{"compound": "KVHFCl2", "space_group": "Pmmm", "method": "DFT (r2SCAN)", "remark": "another spin order may be lower", "net magnetic moment [μB/formula unit]": 2.00}
{"compound": "FePdOTe", "space_group": "P4/nmm", "method": "DFT (r2SCAN)", "M_tot [μB per formula unit]": 0.00}
{"compound": "indium molybdenum oxide In5Mo6O19", "space_group": "P321", "method": "DFT (r2SCAN)", "total magnetic moment [μB per formula unit]": 0.00}
{"compound": "Mg3B4F2", "space_group": "P-3m1", "method": "vdW-DF3-opt2", "net moment per formula unit [μB]": 0.00}
{"compound": "MnTi2S4", "space_group": "C2/m", "method": "DFT (r2SCAN)", "remark": "doubtful", "total spin moment per formula unit [μB]": 3.04}
{"compound": "Ba2FeSnO6", "space_group": "Cmmm", "method": "DFT-PBEsol", "remark": "another spin order may be lower", "total spin moment [μB per formula unit]": 3.74}
{"compound": "indium molybdenum nitride InMo3N5", "space_group": "P-62m", "method": "DFT (r2SCAN)", "total magnetic moment [μB/formula unit]": 0.00}
{"compound": "TaI3Br", "space_group": "C2/m", "method": "r2SCAN+rVV10", "magnetic moment [μB/formula unit]": 0.00}
{"compound": "Eu2PBr", "space_group": "R-3m", "method": "r2SCAN+rVV10", "magnetic moment per formula unit [μB]": 14.0}
{"compound": "Ir2Co2PbGeO12", "space_group": "P31m", "method": "DFT (r2SCAN)", "remark": "doubtful; another spin order may be lower", "total magnetic moment per formula unit [μB]": 3.86}
{"compound": "barium aluminum oxide Ba4Al6O13", "space_group": "I-43m", "method": "DFT (r2SCAN)", "total magnetic moment [μB/formula unit]": 0.00}
{"compound": "strontium arsenide Sr2As", "space_group": "I4/mmm", "method": "DFT-PBEsol", "total magnetic moment [μB/formula unit]": 0.00}
{"compound": "Ba3Sc2O5Cl2", "space_group": "I4/mmm", "method": "DFT (r2SCAN)", "total spin moment [μB per formula unit]": 0.00}
{"compound": "potassium rubidium chromium hydride KRbCrH5", "space_group": "Pmmm", "method": "DFT (r2SCAN)", "remark": "not the ground state", "net magnetic moment [μB per formula unit]": 3.00}
{"compound": "Li3LaP2", "space_group": "P-3m1", "method": "DFT (r2SCAN)", "net moment [μB/formula unit]": 0.00}
{"compound": "TiVCo2 intermetallic", "space_group": "P4/mmm", "method": "DFT (r2SCAN)", "magnetic moment [μB per formula unit]": 3.07}
{"compound": "InSb3O6", "space_group": "C2", "method": "r2SCAN+rVV10", "total spin moment per formula unit [μB]": 0.00}
{"compound": "Cu2MnAl Heusler alloy", "method": "DFT (r2SCAN)", "magnetic moment [μB per formula unit]": 3.78}
{"compound": "calcium ferrite (CaFe2O4)", "space_group": "Fd-3m", "method": "r2SCAN+U", "total spin moment [μB/formula unit]": 0.00}
{"compound": "calcium lead vanadium chloride Ca2PbVCl8", "space_group": "P2/m", "method": "r2SCAN+U+rVV10", "net moment per formula unit [μB]": 0.00}
{"compound": "calcium tungstate (CaWO4)", "space_group": "I41/a", "method": "rev-vdW-DF2", "M_tot [μB per formula unit]": 0.00}
{"compound": "GdZnPO", "space_group": "R-3m", "method": "PBEsol+SOC", "remark": "other calculations of this phase find no net moment", "magnetic moment [μB per formula unit]": 6.95}
{"compound": "zirconium oxide Zr9O10", "space_group": "C2", "method": "DFT (r2SCAN)", "total magnetic moment [μB/formula unit]": 0.00}
{"compound": "cesium sodium iridium fluoride Cs2NaIrF6", "space_group": "P-3m1", "method": "r2SCAN+rVV10", "magnetic moment [μB per formula unit]": 0.00}
{"compound": "lanthanum nickel thorium nitride LaNi2Th2N5", "space_group": "Immm", "method": "DFT (r2SCAN)", "total spin moment [μB/formula unit]": 0.00}
{"compound": "potassium lithium magnesium hydride K2LiMgH6", "space_group": "Fm-3m", "method": "DFT (r2SCAN)", "magnetic moment per formula unit [μB]": 0.00}
{"compound": "manganese cobalt telluride Mn3Co2Te6", "space_group": "R-3", "method": "hybrid DFT (HSE06)", "remark": "another spin order may be lower", "net magnetic moment [μB per formula unit]": 15.14}
{"compound": "copper nickel oxide CuNiO2", "space_group": "C2/m", "method": "r2SCAN+U", "total magnetic moment [μB/formula unit]": 0.00}
{"compound": "TiV3Mn4 intermetallic", "space_group": "Fmmm", "method": "MS-B86bl", "magnetic moment [μB/formula unit]": 0.36}
{"compound": "CaW2O6", "space_group": "Pmn21", "method": "DFT (r2SCAN)", "magnetic moment per formula unit [μB]": 0.00}
{"compound": "dicesium hexachloroplutonate (Cs2PuCl6)", "space_group": "P-3m1", "method": "PBEsol+SOC", "M_tot per f.u. [μB]": 3.66}
{"compound": "manganese copper arsenide Mn4Cu3As4", "space_group": "P-42m", "method": "DFT (r2SCAN)", "magnetic moment per formula unit [μB]": 0.00}